Calculated properties

Calculations on Bi$_2$InTl [#156] with DFT-r2SCAN yield a unit-cell volume of 159.8 Å³, a number of atoms in the cell of 4 and a volume per atom of 39.96 Å³.
Calculations on Ir$_3$Mo$_4$Rh [#139] with PET-OMAD-S (machine-learned potential) yield a unit-cell volume of 231.5 Å³ and a number of formula units Z of 2.
With DFT-PBEsol, we obtain for Ir$_4$Mg$_3$Nb [#139] a unit-cell volume of 477.5 Å³ and a number of atoms in the cell of 32.
Calculations on Na$_2$Pd$_3$ [#12] with SOGGA yield a unit-cell volume of 198.5 Å³ and a number of atoms in the cell of 10.
Calculations on Co$_4$Fe$_2$PdPt$_5$ [#8] with EAM (force field) yield a unit-cell volume (Z = 2) of 312.4 Å³.
With PET-OMat-S+D3(BJ) (machine-learned potential), we obtain for S$_9$Sb$_8$Te$_3$ [#6] a unit-cell volume of 514.0 Å³ and a number of formula units Z of 1.
With optB88-vdW, we obtain for BrClInK [#38] a unit-cell volume of 253.4 Å³ and a number of atoms in the cell of 8.
With DFT (LDA), we obtain for half-Heusler CoNbSb a unit-cell volume of 201.0 Å³ and a number of formula units Z of 4.
Calculations on Cu$_2$Mo$_3$ [#139] with mBEEF yield a unit-cell volume of 139.7 Å³ and a number of formula units Z of 2.
Calculations on AuBa [#166] with DFT-r2SCAN yield a unit-cell volume (hexagonal axes, Z = 6) of 498.6 Å³.
Calculations on Rb2MnFeBr6 [C2/m] with r2SCAN+U+rVV10 yield a unit-cell volume (Z = 2) of 584.4 Å³.
Calculations on Br$_2$HLa [#194] with r2SCAN+D3 yield a unit-cell volume of 205.0 Å³, a number of formula units Z of 2 and a volume per atom of 25.62 Å³.
Calculations on sodium germanide [#14] with DFT-r2SCAN yield a unit-cell volume of 803.2 Å³ and a number of formula units Z of 16.
Calculations on Ag$_2$FeGeSe$_4$ [#31] with DFT-r2SCAN yield a unit-cell volume of 396.3 Å³, a number of formula units Z of 2 and a volume per atom of 24.77 Å³.
Calculations on ordered Sn$_{0.6}$Ge$_{0.1}$Si$_{0.3}$ [#8] with GFN1-xTB (tight binding) yield a unit-cell volume of 569.7 Å³ and a number of atoms in the cell of 20.
With DFT-r2SCAN, we obtain for Al$_2$CaGe$_2$ [#164] a unit-cell volume of 107.6 Å³ and a number of formula units Z of 1.
Calculations on HP1-SiS2 [P21/c] with rVV10 yield a unit-cell volume of 277.4 Å³ and a number of atoms in the cell of 12.
With PET-OMAD-S (machine-learned potential), we obtain for ordered Ga$_{0.875}$Al$_{0.125}$N [#160] a unit-cell volume (hexagonal axes) of 541.0 Å³ and a number of atoms in the cell of 48.
Calculations on AgCu$_4$Nb [#216] with HISS yield a unit-cell volume of 323.3 Å³, a number of formula units Z of 4 and a volume per atom of 13.47 Å³.
Calculations on C$_2$NV$_6$ [#164] with DFT-r2SCAN yield a unit-cell volume of 286.5 Å³ and a number of formula units Z of 3.
Calculations on AgB$_2$LiSe$_4$ [#82] with DFT-r2SCAN yield a unit-cell volume of 295.9 Å³ and a number of atoms in the cell of 16.
Calculations on AgPd$_2$V [#69] with DFT-PBEsol yield a unit-cell volume of 234.2 Å³ and a number of formula units Z of 4.
With r2SCAN+U, we obtain for GaO$_9$V$_3$ [#15] a unit-cell volume (Z = 4) of 779.5 Å³.
With PET-OMat-S (machine-learned potential), we obtain for As$_3$Ga$_2$In$_2$N [#25] a unit-cell volume (8 atoms) of 182.3 Å³ and a volume per atom of 22.79 Å³.
Calculations on As$_4$Sc$_5$Se [#160] with DFT-r2SCAN yield a unit-cell volume (hexagonal axes) of 621.3 Å³, a number of formula units Z of 3 and a volume per atom of 20.71 Å³.
Calculations on B1 silver bromide with DFT-PBEsol yield a unit-cell volume of 183.5 Å³, a number of formula units Z of 4 and a volume per atom of 22.94 Å³.
With DFT (LDA), we obtain for Bi$_2$MnTe$_4$ [#166] a unit-cell volume (hexagonal axes, Z = 3) of 631.5 Å³ and a volume per atom of 30.07 Å³.
With DFT-r2SCAN, we obtain for Ra2PdTeO6 [C2/m] a unit-cell volume of 625.2 Å³, a number of atoms in the cell of 40 and a volume per atom of 15.63 Å³.
With DFT-r2SCAN, we obtain for C$_5$Ta$_4$V [#87] a unit-cell volume (Z = 2) of 216.6 Å³.
With SevenNet-l3i5 (machine-learned potential), we obtain for SiGeC2 [P3m1] a unit-cell volume of 181.5 Å³ and a number of formula units Z of 4.
With PBE+D3, we obtain for rock-salt VO [Fm-3m] a unit-cell volume (8 atoms) of 71.36 Å³ and a volume per atom of 8.920 Å³.
With DFT-PBE, we obtain for Lu2Mn3Fe [C2/m] a unit-cell volume of 187.7 Å³ and a number of formula units Z of 2.